r2SCAN meta-GGA gives Mn2RhIr9 (P4/mmm) an abs(m_spin) on Mn (SOC) of 3.41 Bohr magnetons.

r²SCAN+rVV10 predicts that the (001) surface plane of B19′ TiNi (thickness t = 9.3 Å) (remark: doubtful: it includes the strain energy of another functional's geometry) has a surface energy of 2.10 J m⁻².